1. AgFeF5 (space group C2/c): r²SCAN+U gap slope with pressure 41.0 meV/GPa, computed gap slope with log volume -1.12 eV, computed least direct gap slope with log volume 0.01 eV, log moment slope with log volume 0.02, hydrostatic bulk modulus 27.2 GPa